monoclinic Ag<sub>2</sub>Y<sub>2</sub>TeSe<sub>3</sub> (Cm, no. 8) | WC (remark: doubtful: it includes the strain energy of another functional's geometry) | E<sub>mix</sub> (ref. YAgSe<sub>2</sub> and YAgTe<sub>2</sub>, both P-421m): 6.843 meV per atom